| crystal | space group | functional | remark | highest Γ-point phonon frequency [cm^-1] |
|---|---|---|---|---|
| MgMn2O8 | P-3m1 | r2SCAN+rVV10 | has imaginary modes; without LO-TO splitting | 1035 |
| CdHg5S2Te4 | P3m1 | PET-OMat-S (machine-learned potential) | without LO-TO splitting | 244 |